First-principles data

1. γ-CuBr (space group F-43m): DFT (PBE) cell volume V (8 atoms) 187.7 Å³